Computed values

At the GGA-PBE level, Sn3Ge8Si3 (Cm) shows a conventional cell volume (Z = 2) of 713.0 Å³. According to r²SCAN, LiAlO2 (Pna2_1) has a conventional cell volume of 160.8 Å³ and a number of formula units Z of 4.